Calculated properties

formula & space group & method & remark & result \\
\hline
NaNd3GeS7 & P63 & HSE06 & - & volume of the unit cell (24 atoms) 531.6 Å³ \\
CoPdNi & P3m1 & PET-OMat-S (machine-learned potential) & - & volume of the unit cell 37.59 Å³; number of atoms in the cell 3 \\
Hg$_{2}$MgS$_{3}$ & #71 & PBEsol & - & volume of the unit cell 235.8 Å³; number of atoms in the cell 12; volume per atom 19.65 Å³ \\
Hf$_{2}$PbSrO$_{6}$ & #123 & SevenNet-0 (machine-learned potential) & - & volume of the unit cell 142.6 Å³; number of atoms in the cell 10 \\
GaCu$_{2}$Sr & #166 & PET-MAD-S 1.6 (machine-learned potential) & - & volume of the unit cell (hexagonal axes) 248.3 Å³; number of atoms in the cell 12 \\
SnCo$_{7}$ & #225 & r2SCAN & - & volume of the unit cell (32 atoms) 386.6 Å³; volume per atom 12.08 Å³ \\
Ca7Pd8SnTe8O48 & P-1 & r²SCANh & - & volume of the unit cell 907.9 Å³; number of atoms in the cell 72 \\
wurtzite zinc telluride & #186 & r2SCAN & - & volume of the unit cell 114.5 Å³; number of formula units Z 2; volume per atom 28.62 Å³ \\
Ag$_{2}$Ir$_{4}$Cd$_{5}$Mg & #139 & SevenNet-0 (machine-learned potential) & doubtful: it relaxed to a cell whose proportions differ from the given one's by over 8% & volume of the unit cell 424.2 Å³; number of formula units Z 2 \\
Ru$_{3}$LaSi$_{2}$ & #191 & PBE+rVV10L & - & volume of the unit cell 100.3 Å³; number of atoms in the cell 6; volume per atom 16.71 Å³ \\
Cs3RbOBr2 & Immm & HSE06 & - & volume of the unit cell 588.9 Å³; number of atoms in the cell 14 \\
InNaTe$_{2}$ & #72 & HSE06 & - & volume of the unit cell 513.8 Å³; number of atoms in the cell 16 \\